{"compound": "C12H12BF2N3O", "space_group": "P-1", "method": "r²SCAN+rVV10", "n-type DOS effective mass [m₀]": 5.3, "N_c at room temperature [per cm³]": 3e+20, "E_CB2 − E_CB1 [eV]": 0.11, "hole effective mass [m₀]": 5.9, "hole DOS mass m_dh [m₀]": 6.3, "effective density of states for holes at room temperature [per cm³]": 4e+20}
{"compound": "SrB2Br8", "space_group": "C2/c", "method": "DFT-HSE06", "calculated min. direct gap [eV]": 5.62, "calculated E_g^SOC [eV]": 5.46}